Calculations on SrMg₃SnSbF (P4/nmm, no. 129) with r2SCAN yield a volume of the unit cell (14 atoms) of 342.4 Å³.
With HSE06, we obtain for lead (Pb) (I4/mmm, no. 139) a volume of the unit cell (2 atoms) of 61.87 Å³ and a volume per atom of 30.93 Å³.